DFT results

* Mg2CoGe2 (C2/m): r2SCAN states at the Fermi level 0.35 per eV per atom
* Si0.09375Ge0.90625/Si0.875Ge0.125 on Si0.375Ge0.625(001): HSE06 with spin–orbit coupling electron barrier from the first layer into the second -0.619 eV, hole barrier from the first layer into the second 0.566 eV, calculated first layer's gap 0.802 eV, calculated second layer's gap 0.750 eV